Simulation summary

the GaP0.625As0.375/gallium phosphide heterojunction, strained to GaP (001) was studied in HSE06 + spin-orbit coupling, where its conduction band step from GaP0.625As0.375 to GaP equals 0.015 eV, its valence band step from GaP to GaP0.625As0.375 equals 0.313 eV, its calculated bandgap of GaP0.625As0.375 equals 1.890 eV and its calculated bandgap of GaP equals 2.218 eV.
the cadmium telluride/CdTe0.8125Se0.1875 heterojunction, strained to CdTe (001) was studied in HSE06 + spin-orbit coupling, where its conduction band step from CdTe to CdTe0.8125Se0.1875 equals -0.188 eV, its valence band step from CdTe0.8125Se0.1875 to CdTe equals 0.0496 eV, its calculated bandgap of CdTe equals 1.27 eV and its calculated bandgap of CdTe0.8125Se0.1875 equals 1.13 eV.
Within HSE06 + spin-orbit coupling, the In0.75Al0.1875Ga0.0625As/In0.25Al0.75As0.3125Sb0.6875 heterojunction, strained to In0.875Al0.125As (001) is found to have a conduction band step from In0.75Al0.1875Ga0.0625As to In0.25Al0.75As0.3125Sb0.6875 of 1.10 eV, a valence band step from In0.25Al0.75As0.3125Sb0.6875 to In0.75Al0.1875Ga0.0625As of -0.310 eV, a calculated bandgap of In0.75Al0.1875Ga0.0625As of 0.651 eV and a calculated bandgap of In0.25Al0.75As0.3125Sb0.6875 of 1.44 eV.
the AlP0.0625As0.9375/In0.125Al0.875As0.375P0.625 heterojunction, strained to GaAs (001) was studied in HSE06 + spin-orbit coupling, where its conduction band step from AlP0.0625As0.9375 to In0.125Al0.875As0.375P0.625 equals -0.140 eV, its valence band step from In0.125Al0.875As0.375P0.625 to AlP0.0625As0.9375 equals 0.108 eV, its calculated bandgap of AlP0.0625As0.9375 equals 1.987 eV and its calculated bandgap of In0.125Al0.875As0.375P0.625 equals 1.955 eV.
the Y0.5Bi0.5Al0.25Sc0.75O3/BiGaO3 heterojunction, strained to Sr0.5Pb0.5GeO3 (001) was studied in a dielectric-dependent hybrid + spin-orbit coupling (remark: this method failed a lab check: barrier for electrons), where its conduction band step from Y0.5Bi0.5Al0.25Sc0.75O3 to BiGaO3 equals -0.724 eV.
Within HSE06 + spin-orbit coupling, the Ga0.5Al0.5P/In0.1875Al0.625Ga0.1875P heterojunction, strained to AlP (001) is found to have a conduction band step from Ga0.5Al0.5P to In0.1875Al0.625Ga0.1875P of -0.100 eV, a valence band step from In0.1875Al0.625Ga0.1875P to Ga0.5Al0.5P of 0.010 eV, a calculated bandgap of Ga0.5Al0.5P of 2.211 eV and a calculated bandgap of In0.1875Al0.625Ga0.1875P of 2.120 eV.
the β-Ga1.75Al0.25O3/β-Al1.25In0.5Ga0.25O3 heterojunction, strained to β-Ga1.75Al0.25O3 (−201) was studied in a dielectric-dependent hybrid + spin-orbit coupling, where its conduction band step from β-Ga1.75Al0.25O3 to β-Al1.25In0.5Ga0.25O3 equals 0.417 eV, its calculated bandgap of β-Ga1.75Al0.25O3 equals 5.31 eV and its calculated bandgap of β-Al1.25In0.5Ga0.25O3 equals 5.58 eV.
Within HSE06 + spin-orbit coupling, the Mg0.875Cd0.125S/Mg0.75Hg0.25S heterojunction, strained to GaAs (001) is found to have a conduction band step from Mg0.875Cd0.125S to Mg0.75Hg0.25S of -0.724 eV, a valence band step from Mg0.75Hg0.25S to Mg0.875Cd0.125S of -0.446 eV, a calculated bandgap of Mg0.875Cd0.125S of 4.050 eV and a calculated bandgap of Mg0.75Hg0.25S of 2.880 eV.
the β-Ga1.75In0.25O3/β-AlGaO3 heterojunction, strained to β-Ga2O3 (001) was studied in a dielectric-dependent hybrid + spin-orbit coupling, where its conduction band step from β-Ga1.75In0.25O3 to β-AlGaO3 equals 1.07 eV, its calculated bandgap of β-Ga1.75In0.25O3 equals 4.86 eV and its calculated bandgap of β-AlGaO3 equals 6.04 eV.
In experiments on the interface of GaAs with Ga0.5Al0.5As, the valence band offset is 0.21 eV (GaAs's edge is the higher, deduced from modulation-doped p-channel heterojunction). the gallium arsenide/Ga0.5Al0.5As heterojunction, strained to GaAs (001) was studied in HSE06 + spin-orbit coupling, where its conduction band step from GaAs to Ga0.5Al0.5As equals 0.362 eV, its valence band step from Ga0.5Al0.5As to GaAs equals 0.290 eV, its calculated bandgap of GaAs equals 1.304 eV and its calculated bandgap of Ga0.5Al0.5As equals 1.956 eV.
the InP0.375As0.625/Al0.1875In0.8125As heterojunction, strained to InP0.375As0.625 (110) was studied in HSE06 + spin-orbit coupling, where its conduction band step from InP0.375As0.625 to Al0.1875In0.8125As equals 0.075 eV, its valence band step from Al0.1875In0.8125As to InP0.375As0.625 equals -0.040 eV, its calculated bandgap of InP0.375As0.625 equals 0.673 eV and its calculated bandgap of Al0.1875In0.8125As equals 0.707 eV.
Within HSE06 + spin-orbit coupling, the GaSb0.3125As0.6875/Al0.9375In0.0625As heterojunction, strained to AlAs (001) is found to have a conduction band step from GaSb0.3125As0.6875 to Al0.9375In0.0625As of 0.0644 eV, a valence band step from Al0.9375In0.0625As to GaSb0.3125As0.6875 of 0.980 eV, a calculated bandgap of GaSb0.3125As0.6875 of 0.900 eV and a calculated bandgap of Al0.9375In0.0625As of 1.94 eV.
Within a dielectric-dependent hybrid + spin-orbit coupling, the β-Al0.25In0.25Ga1.5O3/β-Ga2O3 heterojunction, strained to β-Al0.25In0.25Ga1.5O3 (010) is found to have a conduction band step from β-Al0.25In0.25Ga1.5O3 to β-Ga2O3 of -0.0241 eV, a calculated bandgap of β-Al0.25In0.25Ga1.5O3 of 4.94 eV and a calculated bandgap of β-Ga2O3 of 4.92 eV.
Within HSE06 + spin-orbit coupling, In0.5Ga0.5As/In0.0625Al0.1875Ga0.75As on InP(001) is found to have a conduction band step from In0.5Ga0.5As to In0.0625Al0.1875Ga0.75As of 0.305 eV, a valence band step from In0.0625Al0.1875Ga0.75As to In0.5Ga0.5As of -0.0472 eV, a calculated bandgap of In0.5Ga0.5As of 0.652 eV and a calculated bandgap of In0.0625Al0.1875Ga0.75As of 0.909 eV.
the AlSb0.4375As0.5625/In0.3125Al0.375Ga0.3125As0.6875Sb0.3125 heterojunction, strained to AlSb0.4375As0.5625 (001) was studied in HSE06 + spin-orbit coupling, where its conduction band step from AlSb0.4375As0.5625 to In0.3125Al0.375Ga0.3125As0.6875Sb0.3125 equals -0.322 eV, its valence band step from In0.3125Al0.375Ga0.3125As0.6875Sb0.3125 to AlSb0.4375As0.5625 equals -0.266 eV, its calculated bandgap of AlSb0.4375As0.5625 equals 1.554 eV and its calculated bandgap of In0.3125Al0.375Ga0.3125As0.6875Sb0.3125 equals 0.965 eV.
the Mg0.6875Hg0.3125S/ZnSe0.9375S0.0625 heterojunction, strained to GaAs (001) was studied in HSE06 + spin-orbit coupling, where its conduction band step from Mg0.6875Hg0.3125S to ZnSe0.9375S0.0625 equals 0.491 eV, its valence band step from ZnSe0.9375S0.0625 to Mg0.6875Hg0.3125S equals -0.745 eV, its calculated bandgap of Mg0.6875Hg0.3125S equals 2.594 eV and its calculated bandgap of ZnSe0.9375S0.0625 equals 2.340 eV.
the Sn0.125Ge0.875/Si0.25Ge0.625Sn0.125 heterojunction, strained to Ge0.9Sn0.1 (001) was studied in HSE06 + spin-orbit coupling, where its conduction band step from Sn0.125Ge0.875 to Si0.25Ge0.625Sn0.125 equals 0.260 eV, its valence band step from Si0.25Ge0.625Sn0.125 to Sn0.125Ge0.875 equals 0.177 eV, its calculated bandgap of Sn0.125Ge0.875 equals 0.280 eV and its calculated bandgap of Si0.25Ge0.625Sn0.125 equals 0.718 eV.
Within HSE06 + spin-orbit coupling, the Al0.0625Ga0.9375As0.125Sb0.875/Al0.5625Ga0.4375As0.3125Sb0.6875 heterojunction, strained to InP0.8125Sb0.1875 (001) is found to have a conduction band step from Al0.0625Ga0.9375As0.125Sb0.875 to Al0.5625Ga0.4375As0.3125Sb0.6875 of 0.354 eV, a valence band step from Al0.5625Ga0.4375As0.3125Sb0.6875 to Al0.0625Ga0.9375As0.125Sb0.875 of 0.345 eV, a calculated bandgap of Al0.0625Ga0.9375As0.125Sb0.875 of 0.663 eV and a calculated bandgap of Al0.5625Ga0.4375As0.3125Sb0.6875 of 1.363 eV.
Al0.625Ga0.375As/In0.0625Al0.1875Ga0.75As0.375P0.625 on GaAs(001) was studied in HSE06 + spin-orbit coupling, where its conduction band step from Al0.625Ga0.375As to In0.0625Al0.1875Ga0.75As0.375P0.625 equals -0.0727 eV, its valence band step from In0.0625Al0.1875Ga0.75As0.375P0.625 to Al0.625Ga0.375As equals -0.0428 eV, its calculated bandgap of Al0.625Ga0.375As equals 1.95 eV and its calculated bandgap of In0.0625Al0.1875Ga0.75As0.375P0.625 equals 1.84 eV.
Within HSE06 + spin-orbit coupling, In0.6875Ga0.3125P/In0.3125Ga0.6875As on GaAs(001) is found to have a conduction band step from In0.6875Ga0.3125P to In0.3125Ga0.6875As of -0.276 eV, a valence band step from In0.3125Ga0.6875As to In0.6875Ga0.3125P of -0.516 eV, a calculated bandgap of In0.6875Ga0.3125P of 1.670 eV and a calculated bandgap of In0.3125Ga0.6875As of 0.878 eV.
Within HSE06 + spin-orbit coupling, In0.25Ga0.75P/GaAs on GaAs0.5625P0.4375(001) is found to have a conduction band step from In0.25Ga0.75P to GaAs of -0.212 eV, a valence band step from GaAs to In0.25Ga0.75P of -0.549 eV, a calculated bandgap of In0.25Ga0.75P of 2.16 eV and a calculated bandgap of GaAs of 1.40 eV.
Within HSE06 + spin-orbit coupling, the Cd0.5625Mg0.4375S0.375Se0.625/Cd0.3125Mg0.6875S0.875Te0.125 heterojunction, strained to InP (001) is found to have a conduction band step from Cd0.5625Mg0.4375S0.375Se0.625 to Cd0.3125Mg0.6875S0.875Te0.125 of 0.368 eV, a valence band step from Cd0.3125Mg0.6875S0.875Te0.125 to Cd0.5625Mg0.4375S0.375Se0.625 of -0.033 eV, a calculated bandgap of Cd0.5625Mg0.4375S0.375Se0.625 of 2.413 eV and a calculated bandgap of Cd0.3125Mg0.6875S0.875Te0.125 of 2.748 eV.
Within a dielectric-dependent hybrid + spin-orbit coupling, the Ag0.5K0.5NbO3/sodium antimonate heterojunction, strained to SrTiO3 (001) (remark: this method failed a lab check: barrier for electrons) is found to have a conduction band step from Ag0.5K0.5NbO3 to NaSbO3 of -0.541 eV.
Within HSE06 + spin-orbit coupling, the InSb0.5625P0.4375/Ga0.625In0.375Sb heterojunction, strained to Ga0.625In0.375Sb (001) is found to have a conduction band step from InSb0.5625P0.4375 to Ga0.625In0.375Sb of 0.188 eV, a valence band step from Ga0.625In0.375Sb to InSb0.5625P0.4375 of -0.279 eV, a calculated bandgap of InSb0.5625P0.4375 of 0.343 eV and a calculated bandgap of Ga0.625In0.375Sb of 0.252 eV.
the Ga0.875Al0.125Sb/AlSb0.875As0.125 heterojunction, strained to Ga0.875Al0.125Sb (001) was studied in HSE06 + spin-orbit coupling, where its conduction band step from Ga0.875Al0.125Sb to AlSb0.875As0.125 equals 0.342 eV, its valence band step from AlSb0.875As0.125 to Ga0.875Al0.125Sb equals 0.445 eV, its calculated bandgap of Ga0.875Al0.125Sb equals 0.711 eV and its calculated bandgap of AlSb0.875As0.125 equals 1.499 eV.
Within HSE06 + spin-orbit coupling, the Ga0.875In0.125P/GaP0.9375As0.0625 heterojunction, strained to GaP (110) is found to have a conduction band step from Ga0.875In0.125P to GaP0.9375As0.0625 of 0.090 eV, a valence band step from GaP0.9375As0.0625 to Ga0.875In0.125P of 0.033 eV, a calculated bandgap of Ga0.875In0.125P of 2.028 eV and a calculated bandgap of GaP0.9375As0.0625 of 2.151 eV.
the Na0.5K0.5NbO3/lead titanate heterojunction, strained to SrTiO3 (001) was studied in a dielectric-dependent hybrid + spin-orbit coupling (remark: this method failed a lab check: barrier for electrons), where its conduction band step from Na0.5K0.5NbO3 to PbTiO3 equals 0.416 eV.
the In0.6875Ga0.3125As0.5625P0.4375/Al0.625In0.375As heterojunction, strained to InP (001) was studied in HSE06 + spin-orbit coupling, where its conduction band step from In0.6875Ga0.3125As0.5625P0.4375 to Al0.625In0.375As equals 0.599 eV, its valence band step from Al0.625In0.375As to In0.6875Ga0.3125As0.5625P0.4375 equals 0.127 eV, its calculated bandgap of In0.6875Ga0.3125As0.5625P0.4375 equals 0.884 eV and its calculated bandgap of Al0.625In0.375As equals 1.611 eV.
the Si0.15625Ge0.78125Sn0.0625/germanium heterojunction, strained to Ge (001) was studied in HSE06 + spin-orbit coupling, where its conduction band step from Si0.15625Ge0.78125Sn0.0625 to Ge equals -0.035 eV, its valence band step from Ge to Si0.15625Ge0.78125Sn0.0625 equals -0.025 eV, its calculated bandgap of Si0.15625Ge0.78125Sn0.0625 equals 0.776 eV and its calculated bandgap of Ge equals 0.716 eV.
Within a dielectric-dependent hybrid + spin-orbit coupling, the lanthanum scandate/KSb0.5Nb0.5O3 heterojunction, strained to KTaO3 (001) (remark: this method failed a lab check: barrier for electrons) is found to have a conduction band step from LaScO3 to KSb0.5Nb0.5O3 of -2.043 eV.
Within HSE06 + spin-orbit coupling, GaAs0.1875Sb0.8125/In0.625Ga0.375As on InP(110) is found to have a conduction band step from GaAs0.1875Sb0.8125 to In0.625Ga0.375As of -0.725 eV, a valence band step from In0.625Ga0.375As to GaAs0.1875Sb0.8125 of 0.653 eV, a calculated bandgap of GaAs0.1875Sb0.8125 of 0.625 eV and a calculated bandgap of In0.625Ga0.375As of 0.553 eV.
Within a dielectric-dependent hybrid + spin-orbit coupling, the lanthanum scandate/strontium hafnate heterojunction, strained to KNbO3 (001) (remark: this method failed a lab check: barrier for electrons) is found to have a conduction band step from LaScO3 to SrHfO3 of -0.419 eV.